{"compound": "rhombohedral La3In3Sc2O12", "space_group": "R3, #146", "method": "PBEsol", "volume of the unit cell (hexagonal axes, 60 atoms) [Å³]": 865.5}
{"compound": "orthorhombic ZrMnFe", "space_group": "Amm2, #38", "method": "r2SCAN", "volume of the conventional unit cell [Å³]": 375.1, "number of formula units Z": 8}
{"compound": "monoclinic Li2FeO3", "space_group": "C2/m, #12", "method": "r2SCAN+U", "cell volume [Å³]": 205.9, "number of atoms in the cell": 24, "volume per atom [Å³]": 8.580}
{"compound": "tetragonal NaAlH4", "space_group": "P42/nmc, #137", "method": "AM05", "volume of the conventional unit cell (12 atoms) [Å³]": 167.5}
{"compound": "rhombohedral GeSi4C5", "space_group": "R3m, #160", "method": "SevenNet-l3i5 (machine-learned potential)", "unit cell volume (hexagonal axes) [Å³]": 343.1, "number of formula units Z": 3}
{"compound": "monoclinic Ti5C2N3", "space_group": "C2/m, #12", "method": "PBE", "volume of the unit cell [Å³]": 195.9, "number of atoms in the cell": 20}
{"compound": "rhombohedral ScInGa2O6", "space_group": "R3, #146", "method": "revPBE", "conventional cell volume (hexagonal axes, Z = 3) [Å³]": 349.3}
{"compound": "cubic V2AlO4", "space_group": "Fd-3m, #227", "method": "LDA", "unit cell volume (Z = 8) [Å³]": 519.7}
{"compound": "monoclinic CaFeF5", "space_group": "P21/c, #14", "method": "r2SCAN+U", "volume of the conventional unit cell [Å³]": 397.6, "number of atoms in the cell": 28}
{"compound": "monoclinic Mg3ZnAl", "space_group": "C2/m, #12", "method": "PBEsol", "unit-cell volume [Å³]": 396.0, "number of atoms in the cell": 20}
{"compound": "monoclinic WMoO6", "space_group": "Pm, #6", "method": "rev-vdW-DF2", "unit cell volume (8 atoms) [Å³]": 101.9, "volume per atom [Å³]": 12.73}
{"compound": "trigonal TiWP2", "space_group": "P-3m1, #164", "method": "r2SCAN", "cell volume V [Å³]": 58.92, "number of formula units Z": 1}
{"compound": "orthorhombic La5RhBi2", "space_group": "Pnma, #62", "method": "r2SCAN+rVV10", "unit-cell volume (32 atoms) [Å³]": 1021, "volume per atom [Å³]": 31.92}
{"compound": "orthorhombic K2CuTaSe4", "space_group": "Fddd, #70", "method": "r2SCAN+rVV10", "volume of the unit cell (Z = 8) [Å³]": 1821, "volume per atom [Å³]": 28.46}
{"compound": "MgCu2-type SrAl2", "method": "SevenNet-0 (machine-learned potential)", "volume of the conventional unit cell (Z = 8) [Å³]": 569.2}
{"compound": "rutile HfO2", "method": "MACE-MPA-0 (machine-learned potential)", "unit cell volume [Å³]": 76.42, "number of atoms in the cell": 6, "volume per atom [Å³]": 12.74}
{"compound": "monoclinic LaBiMgSiO6", "space_group": "P21, #4", "method": "r2SCAN", "volume of the conventional unit cell [Å³]": 223.6, "number of atoms in the cell": 20}
{"compound": "monoclinic CrSnO4", "space_group": "C2/m, #12", "method": "r2SCAN+U", "unit cell volume (12 atoms) [Å³]": 130.2, "volume per atom [Å³]": 10.85}
{"compound": "rhombohedral AuCuSn2", "space_group": "R3, #146", "method": "PET-OMat-S (machine-learned potential)", "unit cell volume (hexagonal axes) [Å³]": 781.8, "number of atoms in the cell": 36}
{"compound": "orthorhombic Li3PTe4", "space_group": "Pmn21, #31", "method": "PET-OMat-S (machine-learned potential)", "unit cell volume (16 atoms) [Å³]": 483.8}
{"compound": "orthorhombic Zr2CoNiSi2", "space_group": "Pmc21, #26", "method": "PBEsol", "cell volume V [Å³]": 173.9, "number of formula units Z": 2}
{"compound": "monoclinic Sc2GaGe", "space_group": "P21/m, #11", "method": "r2SCAN", "cell volume V (8 atoms) [Å³]": 155.6}
{"compound": "cubic HfOS", "space_group": "P213, #198", "method": "PET-OMAD-S (machine-learned potential)", "cell volume (12 atoms) [Å³]": 178.6}
{"compound": "NbRu2Ti", "space_group": "Fm-3m", "method": "SevenNet-0 (machine-learned potential)", "unit cell volume [Å³]": 247.0, "number of atoms in the cell": 16, "volume per atom [Å³]": 15.44}